First-principles data

r2SCAN, for the best-conducting or the mean polarisation predicts that SrLaZn10 in Pmmm (remark: above a zero of ε1 at 1.39 eV that is too damped to count) has an energy of the lowest-lying plasmon mode for the most conducting or the mean polarization of 11.64 eV.
r2SCAN, for the best-conducting or the mean polarisation predicts that C3Mn7 in Pnma, No. 62 (remark: above a zero of ε1 at 0.20 eV that is too damped to count) has an energy of the lowest-lying plasmon mode for the most conducting or the mean polarization of 22.94 eV.
PBEsol, for the best-conducting or the mean polarisation gives half-Heusler CuMgSn (wavelength: 633, thickness: 10) an energy of the lowest-lying plasmon mode for the most conducting or the mean polarization of 1.83 eV.
r2SCAN, for the best-conducting or the mean polarisation predicts that As2FeV in P21/m, No. 11 (wavelength: 633, thickness: 10) (remark: above a zero of ε1 at 0.71 eV that is too damped to count) has an energy of the lowest-lying plasmon mode for the most conducting or the mean polarization of 20.18 eV.
r2SCAN, for the best-conducting or the mean polarisation gives Be2Mn in P63/mmc, No. 194 (remark: above a zero of ε1 at 0.17 eV that is too damped to count) an energy of the lowest-lying plasmon mode for the most conducting or the mean polarization of 20.55 eV.
r2SCAN, for the best-conducting or the mean polarisation gives Ga4LiPt2 in R-3m, No. 166 (remark: above a zero of ε1 at 2.63 eV that is too damped to count) an energy of the lowest-lying plasmon mode for the most conducting or the mean polarization of 14.51 eV.